First-principles data

* RbMnNpBr6 [P-31c]: r2SCAN+U ΔE_hull 37 meV atom⁻¹, theoretical density 4.11 g/cm3
* Ba2CoF6 [P-1]: r2SCAN+U ΔE_hull 2 meV atom⁻¹, theoretical density 5.46 g/cm3
* Pd2N2F3 [No. 12]: r2SCAN+rVV10 ΔE_hull 158 meV atom⁻¹, E_coh per atom 3.79 eV per atom, theoretical density 4.68 g/cm3
* CaSe2 [Pa-3]: r2SCAN+rVV10 ΔE_hull 98 meV atom⁻¹, E_coh per atom 4.00 eV per atom, theoretical density 3.93 g/cm3